First-principles data

## KSO2Cl [P21]
r2SCAN results
cell volume V: 231.0 Å³
number of formula units Z: 2
volume per atom: 23.10 Å³

## trigonal CaGa₂Si₂ [P-3m1, #164]
r2SCAN results
volume of the unit cell (5 atoms): 104.5 Å³
volume per atom: 20.90 Å³

## trigonal La₂Rh [P-3m1, #164]
SCAN results
unit cell volume (3 atoms): 103.8 Å³
volume per atom: 34.60 Å³

## monoclinic Cd₃ZnSe₂Te₂ [Cm, #8]
PET-OMat-S+D3(BJ) (machine-learned potential) results
unit cell volume (16 atoms): 477.6 Å³

## rhombohedral Ti₄Co₃Pd [R-3m, #166]
PBEsol results
volume of the unit cell (hexagonal axes, 24 atoms): 321.0 Å³

## Ho2Sc3Se6 [C2/m]
r2SCAN results
unit-cell volume: 510.2 Å³
number of formula units Z: 2

## monoclinic Bi₃Te₂Se₂ [C2/m, #12]
r2SCAN results
cell volume V: 474.6 Å³
number of atoms in the cell: 14
volume per atom: 33.90 Å³

## monoclinic Sr₆Ir₃Zn₂Cd [Cm, #8]
HISS results
conventional cell volume (Z = 2): 822.3 Å³
volume per atom: 34.26 Å³

## YNi2Ga [P63/mmc]
SevenNet-0 (machine-learned potential) results
cell volume V: 131.5 Å³
number of formula units Z: 2
volume per atom: 16.43 Å³

## hexagonal SrIr₆B₄ [P6/mmm, #191]
r2SCAN results
unit cell volume: 158.0 Å³
number of formula units Z: 1

## tetragonal CsBrF [I4/mmm, #139]
r2SCAN results
volume of the unit cell: 370.4 Å³
number of atoms in the cell: 12
volume per atom: 30.86 Å³

## Na2LaBiTe4 [C2/m]
HSE06+D3 results
volume of the unit cell: 499.0 Å³
number of formula units Z: 2